Computed values

Q: What does SevenNet-0 (machine-learned potential) give for AlCu₂Nb (P6₃/mmc)?
A: The formation energy is -0.12 eV atom⁻¹.

Task: estimate the r2SCAN+rVV10 result for Sn5O6 (P2/c).
Answer: formation energy -1.54 eV atom⁻¹